DFT results

| Crystal | Symmetry | Case | Method | Upper cut-off frequency enclosing 50% of the integrated spectral thermal conductivity κ(ω) [cm-1] | Upper cut-off frequency enclosing 90% of the integrated spectral thermal conductivity κ(ω) [cm-1] |
|---|---|---|---|---|---|
| Sc3GaO6 | R-3 | at 300 K | r2SCAN | 85 | 219 |
| CuGaSeS | Cc | at 600 K | r2SCAN | 36 | 66 |
| PbAs2O4 | P21/c | at 600 K | r2SCAN | 25 | 556 |
| ReGaSi | P4/nmm | temperature: 600 K | r2SCAN | 104 | 195 |
| SnO | Pmn2<sub>1</sub> | temperature: 600 K | r2SCAN+rVV10 | 36 | 96 |
| Sr4CoNbO8 | Cmmm | at 300 K | r2SCAN+U | 69 | 256 |
| alpha-Cu(IO<sub>3</sub>)<sub>2</sub> | - | temperature: 300 K | r2SCAN | 39 | 114 |
| Ca<sub>6</sub>SnO<sub>8</sub> | Fm-3m | temperature: 600 K | r2SCAN | 74 | 239 |